First-principles data

Bi<sub>4</sub>SiSe<sub>7</sub> in P-3m1, no. 164, start: r²SCAN by GW (G₀W₀@r2SCAN) -> calculated VBM–CBM gap 0.8 eV
Ca3Fe2Ni4 in C2/m by r2SCAN meta-GGA -> E<sub>form</sub> 0.0 eV atom⁻¹
C<sub>10</sub>H<sub>11</sub>F<sub>4</sub>N<sub>3</sub>O<sub>6</sub> in C2, no. 5 by r2SCAN+rVV10 -> mean net atomic charge of C from Bader analysis 1.00 e, mean net atomic charge of H from Bader analysis 0.37 e, mean net atomic charge of O from Bader analysis -1.25 e, mean net atomic charge of N from Bader analysis -1.30 e, mean net atomic charge of F from Bader analysis -0.67 e
amorphous Zn51Si30W19 oxide by r2SCAN+rVV10 (remark: a learned potential made the glass) -> electronic dielectric constant ε<sub>el</sub> 3.15, ε(0) 9.08